First-principles data

Q: What does LDA give for orthorhombic PbSn₂O₃ (space group Pmmn, No. 59)?
A: The unit cell volume is 209.1 Å³, the number of formula units Z is 2 and the volume per atom is 17.43 Å³.